compound & symmetry & theory & result \\
\hline
V4Co3CaO12 & P1 & r²SCAN+U & largest spin moment within a sphere 2.55 μB \\
Pt2MnO6 & P-31m & DFT-r2SCAN & largest spin moment within a sphere 2.48 μB \\
CaMn(HAsO4)2·2H2O & P-1 & r²SCAN+U+rVV10 & largest spin moment within a sphere 4.26 μB \\
Y4LaCa & C2/m & DFT-r2SCAN & largest spin moment within a sphere 0.24 μB \\
CrLi3H2O2 & Cmmm & DFT-r2SCAN & largest spin moment within a sphere 2.15 μB \\
Nb2Y5O12 & C2/m & DFT-r2SCAN & largest spin moment within a sphere 0.18 μB \\
TaAgBa2O6 & Fm-3m & DFT-r2SCAN & largest spin moment within a sphere 0.64 μB \\
Tl2Ba2CaCu2O8 & I4/mmm & r²SCAN+U & largest spin moment within a sphere 0.55 μB \\
Cr3Ag2SbS8 & R-3m & DFT-r2SCAN & largest spin moment within a sphere 2.75 μB \\
RhCuAsO6 & Cc & r²SCAN+U & largest spin moment within a sphere 0.74 μB; mean spin splitting in the top 1 eV of filled states 0.035 eV; mean spin splitting in the bottom 1 eV of empty states 0.046 eV \\
Ni2CrB4 & Immm & DFT-r2SCAN & largest spin moment within a sphere 1.76 μB \\
MnNa2N2 & Ibam & DFT-r2SCAN & largest spin moment within a sphere 1.70 μB \\
PdNiTi2 & Pm & DFT-r2SCAN & largest spin moment within a sphere 0.34 μB \\
FeMgCaNaSi4O12 & C2 & r²SCAN+U & largest spin moment within a sphere 4.03 μB \\
Ti8Bi2Sb & C2/m & DFT-r2SCAN & largest spin moment within a sphere 1.08 μB \\
V2Pd5Pt4 & P2/m & DFT-r2SCAN & largest spin moment within a sphere 0.89 μB \\